Computed values

Ag3 F7 Hf1 (Cm, no. 8), silver vacancy, site 4b at 0.01 0.21 0.6 by hybrid DFT (HSE06) (remark: further charges may be stable) -> transition level above valence band (0/-1) 0.80 eV, transition level below conduction band (0/-1) 2.69 eV